{"compound": "trigonal AlSiTe3", "space_group": "P-31m", "method": "r²SCAN + spin-orbit coupling", "remark": "The undoped crystal's own electrons and holes change the coefficient by 10 μV/K or more up to 10¹⁸ per cm³ at 900 K, and the second set's often at heavier doping and lower temperature too. Those values hang on the gap, and on giving electrons and holes the same relaxation time. r2SCAN usually makes a gap too narrow. HSE06 gives these bands a gap of 1.47 eV", "600 K intrinsic carrier concentration [cm^-3]": 5.6e+14, "900 K intrinsic carrier concentration [cm^-3]": 8e+16}
{"compound": "Sr2TeS", "space_group": "R-3m", "method": "r²SCAN + spin-orbit coupling", "900 K intrinsic carrier concentration [cm^-3]": 1e+15}
{"compound": "BaSrMgP2", "space_group": "Cmc21", "method": "r²SCAN + spin-orbit coupling", "900 K intrinsic carrier concentration [cm^-3]": 2.2e+16}
{"compound": "monoclinic ordered Cd0.5Zn0.5Te", "space_group": "Cm", "method": "HSE06 + spin-orbit coupling", "900 K intrinsic carrier concentration [cm^-3]": 8.1e+14}
{"compound": "trigonal ordered W0.5Mo0.5S2", "space_group": "P-3m1", "method": "r²SCAN + spin-orbit coupling", "remark": "The undoped crystal's own electrons and holes change the coefficient by 10 μV/K or more up to 10¹⁸ per cm³ at 900 K, and the second set's often at heavier doping and lower temperature too. Those values hang on the gap, and on giving electrons and holes the same relaxation time. r2SCAN usually makes a gap too narrow. HSE06 gives these bands a gap of 1.33 eV", "600 K intrinsic carrier concentration [cm^-3]": 1.1e+16, "900 K intrinsic carrier concentration [cm^-3]": 4.4e+17}
{"compound": "rhombohedral Ba2AuN", "space_group": "R-3m", "method": "HSE06 + spin-orbit coupling", "600 K intrinsic carrier concentration [cm^-3]": 1.3e+16, "900 K intrinsic carrier concentration [cm^-3]": 5.5e+17}
{"compound": "orthorhombic YCuO3", "space_group": "Pbcm", "method": "r²SCAN + spin-orbit coupling", "remark": "The undoped crystal's own electrons and holes change the coefficient by 10 μV/K or more up to 10¹⁸ per cm³ at 900 K, and the second set's often at heavier doping and lower temperature too. Those values hang on the gap, and on giving electrons and holes the same relaxation time. r2SCAN usually makes a gap too narrow", "900 K intrinsic carrier concentration [cm^-3]": 3.6e+17}
{"compound": "monoclinic Bi2Te2Se", "space_group": "P2_1/m", "method": "r²SCAN + spin-orbit coupling", "remark": "The undoped crystal's own electrons and holes change the coefficient by 10 μV/K or more up to 10¹⁹ per cm³ at 300 K, up to 10²⁰ at 600 K and up to 10²¹ at 900 K, and the second set's often at heavier doping and lower temperature too. Those values, of which some even have their sign reversed, hang on the gap, and on giving electrons and holes the same relaxation time. r2SCAN usually makes a gap too narrow. HSE06 gives these bands a gap of 0.17 eV", "300 K intrinsic carrier concentration [cm^-3]": 3.6e+18, "600 K intrinsic carrier concentration [cm^-3]": 3.4e+19, "900 K intrinsic carrier concentration [cm^-3]": 1e+20}
{"compound": "monoclinic CuSi2P3", "space_group": "Cc", "method": "HSE06 + spin-orbit coupling", "600 K intrinsic carrier concentration [cm^-3]": 5.8e+15, "900 K intrinsic carrier concentration [cm^-3]": 2.8e+17}
{"compound": "Ag2SnTeS2", "space_group": "Imm2", "method": "r²SCAN + spin-orbit coupling", "remark": "The undoped crystal's own electrons and holes change the coefficient by 10 μV/K or more up to 10¹⁹ per cm³ at 600 K and up to 10¹⁹ at 900 K, and the second set's often at heavier doping and lower temperature too. Those values, of which some even have their sign reversed, hang on the gap, and on giving electrons and holes the same relaxation time. r2SCAN usually makes a gap too narrow. HSE06 gives these bands a gap of 0.94 eV", "300 K intrinsic carrier concentration [cm^-3]": 3.9e+15, "600 K intrinsic carrier concentration [cm^-3]": 4.7e+17, "900 K intrinsic carrier concentration [cm^-3]": 3.3e+18}
{"compound": "triclinic FeSi4P4", "space_group": "P1", "method": "HSE06 + spin-orbit coupling", "900 K intrinsic carrier concentration [cm^-3]": 2.2e+15}
{"compound": "rhombohedral ordered Bi2Te1.5S1.5", "space_group": "R3m", "method": "HSE06 + spin-orbit coupling", "300 K intrinsic carrier concentration [cm^-3]": 2e+18, "600 K intrinsic carrier concentration [cm^-3]": 1.1e+19, "900 K intrinsic carrier concentration [cm^-3]": 2.7e+19}
{"compound": "triclinic GaSe2", "space_group": "P-1", "method": "r²SCAN + spin-orbit coupling", "remark": "The undoped crystal's own electrons and holes change the coefficient by 10 μV/K or more up to 10¹⁸ per cm³ at 600 K and up to 10¹⁹ at 900 K, and the second set's often at heavier doping and lower temperature too. Those values, of which some even have their sign reversed, hang on the gap, and on giving electrons and holes the same relaxation time. r2SCAN usually makes a gap too narrow. HSE06 gives these bands a gap of 1.34 eV", "600 K intrinsic carrier concentration [cm^-3]": 8.4e+16, "900 K intrinsic carrier concentration [cm^-3]": 1.8e+18}